InGaAl3Sb5 in R3m was studied in DFT (PBEsol) (remark: doubtful: the gap is so narrow that the bands may be crossed or inverted), where its calculated minimum vertical band gap equals 0.127 eV.
Within hybrid DFT (HSE06), CaLi$_{2}$H$_{4}$ in No. 141 is found to have a calculated smallest direct gap of 3.48 eV and a calculated electronic band gap E$_{g}$ with SOC included of 3.16 eV.
ScW4Mo5 in P4/mmm was studied in DFT (r2SCAN), where its bandwidth of hyperbolic dispersion equals 0.00 eV and its avg. Im ε$_{inter}$ for λ from 800 to 2500 nm equals 75.
Within r²SCAN+rVV10, C$_{5}$H$_{7}$BrO$_{2}$ in No. 19 is found to have a main component V$_{zz}$ of the EFG tensor at Br of 72.6 ×10²¹ V/m², a η of the EFG at Br of 0.03, a Br quadrupolar coupling constant C$_{Q}$ (absolute value) of 542 MHz and a highest-frequency Br NQR line of 271 MHz.